- ZnInGaTe₂Se₂ (space group C2, #5): r2SCAN+rVV10 E_above_hull 28 meV/atom, E_coh per atom 3.13 eV/atom, density 5.47 g/cm³, E_form (SOC) -0.584 eV/atom
- BaAl₄O₇ (space group Pnma, #62): DFT (r2SCAN) effective mass of holes in the c direction 6.8 mₑ, effective hole mass parallel to b 7.3 mₑ, a-axis hole mass m_h,a 21 mₑ